Computed values

BN (P-6m2, No. 187), +1.5% strain along [0001], no Poisson relaxation
functional: rVV10
elastic strain energy: 0.202 meV/atom
applied uniaxial stress (σ > 0 for tension): 0.504 GPa

RuTeSe (P213, No. 198), 600 K
functional: r²SCAN
frequency below which phonons contribute 50% of κL: 75 1/cm
frequency below which phonons contribute 90% of κL: 165 1/cm

FrCrS2 (R-3m, No. 166), noncollinear tetrahedral spin configuration
functional: BLYP+U
remark: doubtful
E − E(FM start): 56.13 meV per Cr atom

Ba4Sr3Au (P4/mmm, No. 123)
functional: r²SCAN
normalized volume derivative of the magnetic moment, (V/M)(dM/dV): -0.35
bulk modulus −V(∂P/∂V): 13.3 GPa

Hf2PdCu3 (P4mm, No. 99)
functional: r²SCAN
optical dielectric constant (real part, 633 nm): 11
Im(ε) at 633 nm: 18

Mo2IrO6 (P-3m1, No. 164)
functional: r²SCAN
remark: not the ground state
DOS near EF (about ±0.2 eV): 0.157 states/eV per atom
spin polarization near EF: -10.86 %
maximum site-projected spin moment: 1.411 Bohr magnetons

RaAs2O6 (P-31m), +0.8% uniaxial strain along [1-100]
functional: r²SCAN
remark: doubtful
directional harmonic mean hole mass ⟨1/mh*⟩⁻¹: 2.253 m₀

RbSrZnF6 (Imma, No. 74)
functional: r²SCAN
zz component of the Rb electric-field-gradient tensor in its principal axis system: -4.48 ×10²¹ V/m²
EFG asymmetry parameter η at the Rb site: 0.78
magnitude of the Rb quadrupole coupling constant: 14.5 MHz
highest nuclear quadrupole resonance frequency of rubidium: 7.93 MHz
zz component of the Sr electric-field-gradient tensor in its principal axis system: -8.46 ×10²¹ V/m²
EFG asymmetry parameter η at the Sr site: 0.05

Ti2NbPd (P4/mmm, No. 123)
functional: r²SCAN
optical dielectric constant (real part, 633 nm): -13
Im(ε) at 633 nm: 30

BaGa2As2O7 (R32)
functional: r²SCAN
highest electromechanical coupling k² in the thickness-shear mode: 1.5 %
maximum clamped-film piezoelectric constant e31,f: 0.34 C m⁻²
energy-harvesting figure of merit FOM_max: 1.1 GPa

BaCd2P2 (P-3m1), at 300 K
functional: r2SCAN+rVV10
phonon frequency below which 50% of the heat is carried for a grain size of 100 nm: 65 1/cm
phonon frequency below which 90% of the heat is carried for a grain size of 100 nm: 114 1/cm

Cr2TiSe6 (C2/m, No. 12)
functional: r2SCAN+rVV10
volume per atom: 21 Å³/atom